Computed values

SnF₄ (I4/mmm, no. 139) was studied in r2SCAN+rVV10, where its hole effective mass in the ab plane equals 3.0 mₑ and its mh* along c equals 8.3 mₑ.

Ag₉Zn₂Al (P4/mmm, no. 123) was studied in r2SCAN, where its mean Bader charge on silver atoms equals -0.18 e, its mean Bader charge on zinc atoms equals 0.32 e and its mean Bader charge on aluminum atoms equals 1.01 e.

paratellurite (TeO₂) (temperature: 600 K) was studied in r2SCAN, where its lattice thermal conductivity (kL) equals 1.8 W m⁻¹ K⁻¹, its κL (isotopically pure) equals 1.8 W m⁻¹ K⁻¹, its lattice thermal conductivity at a grain size of 100 nm equals 1.7 W m⁻¹ K⁻¹, its lattice component of thermal diffusivity equals 0.71 mm²/s, its CV per unit volume equals 2.57 MJ/(m³ K) and its anharmonic linewidth/frequency (heat-capacity-weighted, %) equals 6.8.

BaIr2O6 (R3) was studied in HSE06, where its calculated energy gap equals 0.88 eV.

Ti₂TaSn (P4₂/mmc, no. 131) was studied in PBEsol, where its cell volume per atom equals 17.7 Å³/atom.

Within r2SCAN+U, FeInGaF₆ (C2, no. 5) is found to have a formation energy relative to the convex hull of 37 meV per atom and a theoretical density of 4.02 g/cm3.

LiBSe₂ (I4̄2d, no. 122) was studied in the study of doping limits (r2SCAN, against HSE06's band edges), where its E_CBM − E_pin for n-type doping equals 1.63 eV.

Within EAM (force field), PdAu4 (Immm) (remark: without LO-TO splitting) is found to have a highest-frequency Γ mode without LO–TO splitting of 145 cm^-1.

Sn vacancy in Ag3Sn2Ge3P6 (I-43m) was studied in r2SCAN with HSE06 band edges (remark: further charges may be stable), where its (0/−) charge transition level above the VBM equals 0.02 eV, its (0/−) charge transition level below the CBM equals 0.48 eV, its (−/2−) charge transition level above the VBM equals 0.09 eV and its (−/2−) charge transition level below the CBM equals 0.41 eV.

Within r2SCAN+U, a (001)-oriented surface of Mo₈O₂₃ (P2/c, no. 13) (terminated by half a layer of O over MoO, half a layer of O and 2 O, from the bulk band edges) is found to have an E_vac − E_CBM of 6.20 eV.

amorphous Fe₀.₅Co₀.₃₁B₀.₁W₀.₀₉ alloy was studied in r2SCAN (remark: a learned potential made the glass; some cells are partly ordered), where its mass per unit volume equals 9.31 g/cm3.

Within r2SCAN+SOC, BaSrMo₂O₈ (Pm, no. 6) (under biaxial strain of +0.8% in the (100) plane) is found to have a cell volume per atom of 16.5 Å³/atom.